Computed values

Ba2AuAl4Ge3 (space group P-4m2, no. 115) by DFT (r2SCAN) -> N(E_F) 0.25 per eV per atom
AgMnPO4 (space group P-1), (001) surface, ending in O over P, from the bulk band edges by r2SCAN+U -> surface electron affinity (EA) 4.40 eV